{"compound": "Tl₂BaCd₂Se₄", "space_group": "C2/m", "method": "HSE06", "computed minimum direct band gap [eV]": 2.281}
{"compound": "LaY₂GaO₆", "space_group": "Cm", "method": "r²SCAN", "magnetic moment [μB per atom]": 0.0}
{"compound": "IrRuCu₂Al₄", "space_group": "P3m1", "method": "PET-OMat-S (machine-learned potential)", "G_H [GPa]": 42.89, "Young's modulus (Voigt–Reuss–Hill average) [GPa]": 117.0, "C11 [GPa]": 215.1, "C12 [GPa]": 116.0, "C13 [GPa]": 99.54, "C33 [GPa]": 229.7}
{"compound": "Li₃VO₄", "space_group": "I4̄3m", "method": "r2SCAN+U", "bulk modulus [GPa]": 101}